| Crystal | Symmetry | Method | Result |
|---|---|---|---|
| YAlS₃ | R3̄, #148 | r²SCAN | 4d orbital population per Y atom (occupied states) 1.7; 3p orbital population per Al atom (occupied states) 1.6; 3p orbital population per S atom (occupied states) 4.8; centroid of the occupied S 3p PDOS (E_VBM = 0) -1.97 eV |
| CsK₂SbF₆ | R3, #146 | r²SCAN | 5p orbital population per Cs atom (occupied states) 5.9; centroid of the occupied Cs 5p PDOS (E_VBM = 0) -6.69 eV; 3p orbital population per K atom (occupied states) 6.0; centroid of the occupied K 3p PDOS (E_VBM = 0) -11.50 eV; 5s orbital population per Sb atom (occupied states) 1.6; centroid of the occupied Sb 5s PDOS (E_VBM = 0) -5.41 eV |
| Ba3ZnIn3 | C2/m | r²SCAN | 5p orbital population per In atom (occupied states) 2.9; mean energy of the filled indium 5p states measured from the Fermi level -1.41 eV |
| Y₂Cu₃Ag | P4mm, #99 | r²SCAN | 4d orbital population per Y atom (occupied states) 2.4; mean energy of the filled yttrium 4d states measured from the Fermi level -2.23 eV; 3d orbital population per Cu atom (occupied states) 9.7; mean energy of the filled copper 3d states measured from the Fermi level -3.06 eV; 4d orbital population per Ag atom (occupied states) 9.7; mean energy of the filled silver 4d states measured from the Fermi level -5.40 eV |
| CaYAg₂ | P4/mmm, #123 | r²SCAN | 4d orbital population per Y atom (occupied states) 2.3; mean energy of the filled yttrium 4d states measured from the Fermi level -1.63 eV; 4d orbital population per Ag atom (occupied states) 9.8; mean energy of the filled silver 4d states measured from the Fermi level -5.08 eV |
| SrIrGe2 | Cmcm | r²SCAN | 5d orbital population per Ir atom (occupied states) 8.2; mean energy of the filled iridium 5d states measured from the Fermi level -2.85 eV; 4s orbital population per Ge atom (occupied states) 1.5; mean energy of the filled germanium 4s states measured from the Fermi level -8.86 eV; 4p orbital population per Ge atom (occupied states) 3.0; mean energy of the filled germanium 4p states measured from the Fermi level -3.17 eV |
| Ba₂Mg₂Zn₃ | C2/m, #12 | r²SCAN | 5p orbital population per Ba atom (occupied states) 6.0; mean energy of the filled barium 5p states measured from the Fermi level -14.03 eV; 3d orbital population per Zn atom (occupied states) 10; mean energy of the filled zinc 3d states measured from the Fermi level -7.24 eV |
| zirconium cobalt hydride | Cmcm, #63 | r²SCAN | 4d orbital population per Zr atom (occupied states) 3.1; mean energy of the filled zirconium 4d states measured from the Fermi level -3.99 eV; 3d orbital population per Co atom (occupied states) 7.8; mean energy of the filled cobalt 3d states measured from the Fermi level -2.69 eV; 1s orbital population per H atom (occupied states) 1.2; mean energy of the filled hydrogen 1s states measured from the Fermi level -7.01 eV |